Simulation summary

PBE gives Ta3HfO8 (P4/mmm) a unit cell volume of 127.2 Å³ and a number of formula units Z of 1.